Simulation summary

| Crystal | Space group | Method | Phonon ⟨Γ/ω⟩ at 300 K (HSE06, BTE) [%] |
|---|---|---|---|
| InV3O9 | C2/c, monoclinic | Boltzmann equation in the hybrid HSE06 | 18.64 |
| brannerite-type cobalt metavanadate | - | Boltzmann equation in the hybrid HSE06 | 14.33 |